First-principles data

Q: What does PET-OMat-S+D3(BJ) (machine-learned potential) give for the hafnium platinum silicide HfPtSi in Pnma?
A: The unit-cell volume (Z = 4) is 188.5 Å³.

Q: What does DFT (LDA) give for SnAs2CSe5 in P3m1?
A: The volume of the conventional unit cell is 181.4 Å³ and the number of atoms in the cell is 9.

Task: estimate the DFT-HSE06 result for Ca2Rh in Pnma.
Answer: unit cell volume 305.9 Å³, number of atoms in the cell 12 and volume per atom 25.49 Å³

Q: What does DFT-r2SCAN give for Nd4FeOS6 in P6_3mc?
A: The unit-cell volume (24 atoms) is 507.8 Å³ and the volume per atom is 21.16 Å³.